(100) Ba3TiO5 surface [I4/mcm, tetragonal] / r²SCAN / surface energy: 0.68 J/m²
La2O2Se(01-11) (P-3m1) with a Ca2Sn(101) (Pnma) overlayer / r2SCAN+rVV10 / work of separation: 0.807 J/m² / shortest distance across: 2.26 Å / interface dipole: 0.484 eV
HgGaSbTe [R3m, rhombohedral] / PET-MAD-S 1.6 (machine-learned potential) / elastic constant C44: 17.83 GPa / Poisson's ratio (Hill average): 0.307 / longitudinal speed of sound in a polycrystal: 3.198 km/s / transverse speed of sound in a polycrystal: 1.686 km/s / elastic Debye temperature: 176.7 K
Cs2FeCdC6N6 [Fm-3m, cubic], at p = 8 GPa / HSE / calculated smallest direct gap: 6.325 eV
cubic ZnIn2S4 [Fd-3m, cubic] / r²SCAN / bulk over shear modulus: 2.38 / longitudinal sound speed: 5.12 km/s / transverse sound speed: 2.66 km/s / mean sound speed: 2.97 km/s / Debye temperature: 318 K / minimum lattice thermal conductivity: 0.75 W/(m K)
CSe2 [R-3c] / MACE-MPA-0+D3(BJ) (machine-learned potential) / volume: 28.6 Å³ per atom
RhSbO4 [Pnc2, orthorhombic] / r²SCAN / electrons per atom (filled shells, O 2p): 5.0 / band centre from the valence band top (filled shells, O 2p): -4.81 eV
Sr2AuO2Br [R-3m, rhombohedral] / vdW-DF2 / volume: 24.9 Å³ per atom
MgSb2O6 [P-31m, trigonal] / GGA-PBEsol / electron effective mass: 0.30 electron masses
(010) Sr6Se5S surface [C2/m, monoclinic], Sr2Se2 termination above Sr2SeS, from the bulk band edges / HSE / surface ionization energy: 5.27 eV
ScCoP [Pnma, orthorhombic] / r²SCAN / nearest neighbours (Co–P): 2.29 Å / nearest neighbours (Sc–P): 2.67 Å
In2Al3BN6 [R3, rhombohedral] / PET-OMat-S (machine-learned potential) / lowest optical phonon at the zone centre (negative if imaginary): 100.1 cm⁻¹
VAu3 [I4/mmm] / SevenNet-l3i5 (machine-learned potential) (remark: not the ground state; doubtful: it relaxed to a cell whose proportions differ from the given one's by over 8%) / lowest optical phonon at the zone centre (negative if imaginary): 80.14 cm⁻¹
SnGe2TeSe2 [Cmc2_1, orthorhombic] / r2SCAN+rVV10 / hole mass (along c): 0.087 m_e / hole mass (along b): 0.11 m_e / hole mass (along a): 2.3 m_e
La2FeGa10 [I4/mmm, tetragonal] / r²SCAN / volume: 19.3 Å³ per atom
InSb3S6 [Cmc2_1, orthorhombic] / r2SCAN+rVV10 shifted to the HSE06 gap / calculated onset above band gap: 0.04 eV / onset of direct absorption at 10 per μm: 2.43 eV / direct absorption at 589 nm: 1.9 per μm / efficiency of an ideal solar cell 0.5 μm thick by direct absorption: 20.9 %
CaAgF3 [Cmmm, orthorhombic] / r²SCAN (remark: elastically unstable) / elastic constant (C11): 107 GPa / elastic constant (C12): 51.5 GPa / elastic constant (C13): 34.8 GPa / elastic constant (C22): 69.5 GPa / elastic constant (C23): 34.0 GPa / elastic constant (C33): 87.5 GPa
MoSe2(0001) (P6_3/mmc) with a GeTe(11-20) (R3m) overlayer / r2SCAN+rVV10 / work of separation: 0.29 J/m² / shortest distance across: 3.54 Å / interface dipole: -0.05 eV
alpha-NdB3O6 / r²SCAN / isochoric specific heat at 298 K: 0.518 J/(g K)
AgScHfS4 [Imma, orthorhombic], for T = 600 K / r²SCAN / frequency below which heat is carried (50%): 34 cm-1 / frequency below which heat is carried (90%): 132 cm-1
HfFe6Ge4Si2 [P6/mmm, hexagonal] / r²SCAN / density: 8.23 g/cm³ / energy above competing phases: -7 meV/atom / cohesive energy: 4.81 eV/atom / states at Fermi level: 0.30 per eV per atom
InSeS [P2_1/c, monoclinic] / r2SCAN + spin-orbit coupling / undoped Seebeck coefficient (best conducting, 900 K): -476 μV/K / undoped Seebeck coefficient (second, 900 K): -164 μV/K / undoped Seebeck coefficient (third, 900 K): -679 μV/K
AlGa3N4(010) (Cm) [wurtzite (11-20)] on top of MgAl2O4(111) (Fd-3m) / r2SCAN+rVV10 with HSE06 band edges / valence offset (film less substrate): 0.744 eV / conduction offset (film less substrate): -2.79 eV
RuGe2 [C2/m] / r²SCAN / volume: 15.6 Å³ per atom
ordered Mg0.25Zn0.75S0.25Se0.75 [P3m1, trigonal] / GGA-PBEsol / bulk modulus: 62 GPa
BaMgF6 [C2/m] / r2SCAN + spin-orbit coupling / magnetic anisotropy constant: 0.033 MJ/m³ / magnetic anisotropy energy: 0.0061 meV per magnetic atom / spin magnetisation: 0.20 T
Ag3VTe4 [P-43m] / AM05 / calculated band gap: 0.45 eV
CdMg2ZnS4 [P3m1], P3m1 order with 40% unlike pairs / LDA (remark: doubtful: it includes the strain energy of another functional's geometry) / energy relative to the P3m1 order with 20% unlike pairs: -0.197 meV/atom
CaLaSiI3 [P-3m1, trigonal] / r²SCAN / bulk modulus: 14 GPa
K4SnO3 [Pbca, orthorhombic] / r²SCAN / r2SCAN gap without the coupling: 2.57 eV
CdNi2TeO6 [R3] / r²SCAN / volume: 11.2 Å³ per atom
AgZn2GaS4 [I-42m, tetragonal] / HSE / volume: 20.8 Å³ per atom